Computed values

orthorhombic Sc6Rh5 (Immm, no. 71) by DFT (r2SCAN) → reflectance (450 nm) 35 %, reflectance (550 nm) 41 %, reflectance (633 nm) 51 %, reflectance (650 nm) 54 %
trigonal HfGa4C4 (P-3m1, no. 164) by DFT (r2SCAN) → shear modulus 120 GPa, Young's modulus 289 GPa
a-La0.8B0.2O1.5/4H-SiC interface by r2SCAN with hybrid band edges (remark: a learned potential made the glass; this method failed a lab check: barrier for electrons) → electron barrier 0.566 eV
orthorhombic Al2TiO5 (aluminum titanate) (Cmc2_1, no. 36), conduction electrons by HSE06 with spin–orbit coupling → Seebeck coefficient at 300 K (doping 1e+18 per cm³) -736 μV/K, Seebeck coefficient at 300 K (doping 1e+19 per cm³) -538 μV/K, Seebeck coefficient at 300 K (doping 1e+20 per cm³) -340 μV/K, Seebeck coefficient at 300 K (doping 1e+21 per cm³) -146 μV/K